Computed values

PET-OMAD-S (machine-learned potential) run on TiNbRu2 (Fm-3m, #225) finished: lowest zone-center optical phonon frequency (negative if imaginary) = 180.2 cm⁻¹, average linear CTE at 300 K = 7.522 ppm/K, mode-averaged Grüneisen parameter at T = 300 K = 1.935, molar heat capacity at constant pressure and 300 K = 94.92 J/(mol K), absolute entropy at 298.15 K = 124.56 J/(mol K)
r2SCAN run on Ca5P3 (P6_3/mcm, #193) finished: energy above hull (E_hull) = 0.0 meV atom⁻¹, atomisation energy per atom = 3.84 eV/atom, DOS at E_F = 0.05 per eV per atom, Sommerfeld parameter γ from the bare DOS at E_F = 0.96 mJ/(mol K²), volumetric mass density = 2.46 g/cc
PBEsol+DMFT run on MoCoPd2 (P4/mmm, #123) finished: γ_el = 22.620 mJ/(mol K²)
r2SCAN run on Hf3V4Fe2 (P-1, #2) finished: energy above hull (E_hull) = 0.0 meV atom⁻¹, atomisation energy per atom = 5.36 eV/atom, DOS at E_F = 0.68 per eV per atom, Sommerfeld parameter γ from the bare DOS at E_F = 14.31 mJ/(mol K²), volumetric mass density = 10.12 g/cc, ΔH_f (incl. SOC) = -0.127 eV/atom
r2SCAN run on TaNb12Pt3 (Pmmm, #47) finished: energy above hull (E_hull) = 7 meV atom⁻¹, atomisation energy per atom = 6.75 eV/atom, DOS at E_F = 0.94 per eV per atom, Sommerfeld parameter γ from the bare DOS at E_F = 35.5 mJ/(mol K²), volumetric mass density = 11.11 g/cc, ΔH_f (incl. SOC) = -0.373 eV/atom
r2SCAN+rVV10 run on Pa2CI2 (P-3m1) finished: energy above hull (E_hull) = 39 meV atom⁻¹, atomisation energy per atom = 5.69 eV/atom, DOS at E_F = 0.69 per eV per atom, Sommerfeld parameter γ from the bare DOS at E_F = 8.15 mJ/(mol K²), volumetric mass density = 9.25 g/cc, ΔH_f (incl. SOC) = -0.840 eV/atom
r2SCAN run on LiNb8O14 (Pbam, #55) finished: energy above hull (E_hull) = 55 meV atom⁻¹, atomisation energy per atom = 6.65 eV/atom, DOS at E_F = 0.17 per eV per atom, Sommerfeld parameter γ from the bare DOS at E_F = 9.4 mJ/(mol K²), volumetric mass density = 5.78 g/cc
r2SCAN+U run on CaFeO2Cl (C2/m, #12) finished: phonon entropy at 50 K = 7.5 J/(mol K), phonon entropy at 100 K = 30.0 J/(mol K), phonon entropy at 200 K = 77.5 J/(mol K), phonon entropy at 298 K = 115.5 J/(mol K), phonon entropy at 600 K = 194.0 J/(mol K), phonon entropy at 1000 K = 255.5 J/(mol K)
r2SCAN+rVV10, quasi-harmonic to first order, at constant pressure, with the electrons' part, if any run on BaGe7P12 (R-3, #148) finished: r2SCAN-calculated heat capacity Cp at 300 K = 438 J/(mol K)
r2SCAN+rVV10 run on BaAg2SnSe3S (P1, #1) finished: phonon entropy at 50 K = 73.6 J/(mol K), phonon entropy at 100 K = 160.8 J/(mol K), phonon entropy at 200 K = 277.6 J/(mol K), phonon entropy at 298 K = 352.8 J/(mol K), phonon entropy at 600 K = 489.6 J/(mol K), phonon entropy at 1000 K = 590.4 J/(mol K)
r2SCAN run on Pd2AuZn5 (I4/mmm, #139) finished: energy above hull (E_hull) = 36 meV atom⁻¹, atomisation energy per atom = 2.73 eV/atom, DOS at E_F = 0.29 per eV per atom, Sommerfeld parameter γ from the bare DOS at E_F = 5.52 mJ/(mol K²), volumetric mass density = 10.56 g/cc, ΔH_f (incl. SOC) = -0.363 eV/atom
PBEsol+DMFT run on ordered V3As0.75P0.25 (Fm-3, #202) finished: γ_el = 5.052 mJ/(mol K²)
r2SCAN run on BaMg2In4Al (R-3m, #166) finished: energy above hull (E_hull) = 131 meV atom⁻¹, atomisation energy per atom = 2.55 eV/atom, DOS at E_F = 0.39 per eV per atom, Sommerfeld parameter γ from the bare DOS at E_F = 7.44 mJ/(mol K²), volumetric mass density = 5.12 g/cc
r2SCAN run on Sr2MgPd4Sb3 (P-4m2, #115) finished: energy above hull (E_hull) = 2 meV atom⁻¹, atomisation energy per atom = 3.79 eV/atom, DOS at E_F = 0.42 per eV per atom, Sommerfeld parameter γ from the bare DOS at E_F = 9.9 mJ/(mol K²), volumetric mass density = 7.21 g/cc, ΔH_f (incl. SOC) = -0.856 eV/atom
PBEsol+DMFT run on CrNbCN (R3m, #160) finished: γ_el = 28.128 mJ/(mol K²)
PBEsol+DMFT run on WMoRhAl9 (P312, #149) finished: γ_el = 7.01 mJ/(mol K²)